First-principles data

SCAN+rVV10 run on LaSn intermetallic (Cmcm), +1.5% shear strain between [100] and [010] finished: density of electronic states g(E) within roughly 0.2 eV on either side of the Fermi level = 0.739 states/eV per atom, mean Fermi velocity ⟨v_F⟩ = 3.617 10⁵ m/s